Calculated properties

| crystal | symmetry | functional | incompressibility [GPa] |
|---|---|---|---|
| Y₂CTe | P6₃/mmc | r2SCAN | 92 |
| titanium niobium aluminum boride (TiNb₂AlB₈) | P6/mmm | r2SCAN | 251 |